DFT results

Formula & Symmetry & Case & Functional & Remark & Result \\
\hline
GaNiPu & P-62m & - & DFT-r2SCAN & - & average partial charge on plutonium by Bader partitioning 1.10 e; average partial charge on nickel by Bader partitioning -0.83 e; average partial charge on gallium by Bader partitioning -0.27 e \\
B2Nb3 & P4/mbm & dilute solid solution of phosphorus & DFT-r2SCAN & it replaces B; with a chemical potential of -1.78 eV for the replaced atom & solution enthalpy referenced to the pure solute element -2.37 eV \\